First-principles data

PBEsol+DMFT run on Ti2ZrMoTe8 in P2/m finished: electronic specific-heat coefficient γ = 28.98 mJ/(mol K²)
PBEsol+DMFT run on hexagonal ZrNiSi in P-62m finished: electronic specific-heat coefficient γ = 4.791 mJ/(mol K²)